Computed values

Within r²SCAN, C16 Zr₂Ni(101) [I4/mcm] (terminated by Zr over Ni) is found to have a change in distance of the outermost Zr atoms from the slab midplane on relaxation of -0.09 Å.

The (001) surface of BaSnF4 [P4/nmm] (ending in Sn over 2 F) was studied in r2SCAN+rVV10, where its change in distance of the outermost Sn atoms from the slab midplane on relaxation equals 0.01 Å.